Crystal  Symmetry  Functional  Average volume per atom [Å3/atom]
In2GaP2As  I-4m2  GFN1-xTB (tight binding)  25.2
K2Co3Se4  #72  r2SCAN meta-GGA  24.4